DFT results

Compound; Symmetry; Theory; Result
2H-SiGe; -; DFT-PBE; "unit-cell volume 88.30 Å³; number of atoms in the cell 4; volume per atom 22.07 Å³"
Zr2ScAs; Cmcm; OFR2; "conventional cell volume (Z = 4) 330.7 Å³; volume per atom 20.67 Å³"
V2CrO4; P4122; r2SCAN+U; "unit cell volume 299.3 Å³; number of atoms in the cell 28; volume per atom 10.69 Å³"
Al5PdLa; P4/mmm; DFT-PBEsol; "volume of the conventional unit cell 134.7 Å³; number of atoms in the cell 7"
Ag2NiGaF8; Cmmm; DFT (r2SCAN); "unit cell volume (24 atoms) 324.0 Å³; volume per atom 13.50 Å³"
AlScCs2F4Cl4; I4/mmm; hybrid DFT (HSE06); "unit-cell volume 542.1 Å³; number of atoms in the cell 24"
CuAuCs4As2; C2/m; PET-MAD-S 1.6 (machine-learned potential); "volume of the conventional unit cell 576.1 Å³; number of formula units Z 2"
AlGaO3; R-3; DFT (r2SCAN); volume of the unit cell (hexagonal axes, 30 atoms) 271.8 Å³
CsMn2AsPo; P4/mmm; r2SCAN+rVV10; unit cell volume (Z = 2) 297.6 Å³
Pt3Ge3BC; Amm2; MACE-MPA-0 (machine-learned potential); "unit-cell volume 284.5 Å³; number of atoms in the cell 16"
VLi2Cl6; P-31m; DFT (r2SCAN); "volume of the unit cell 178.7 Å³; number of formula units Z 1"
HfCuBiS4; Imma; DFT (r2SCAN); "cell volume 619.9 Å³; number of formula units Z 4"
W2O13P3; P21/c; r2SCAN+U; conventional cell volume (Z = 4) 1123 Å³
Zn3EuSi3; P63/mmc; PBE+U; "unit-cell volume 294.7 Å³; number of formula units Z 2; volume per atom 21.05 Å³"
Zr4S2SeTe5; Pm; rev-vdW-DF2; "conventional cell volume 337.0 Å³; number of formula units Z 1"
Zr2Se3; C2/m; DFT (r2SCAN); cell volume (20 atoms) 465.0 Å³